Computed values

Ta2NiAl (space group No. 99)
functional: r2SCAN
calculated electronic band gap: 0.00 eV

NaSeBr4 (space group P-1)
functional: HSE06
calculated electronic band gap: 0.82 eV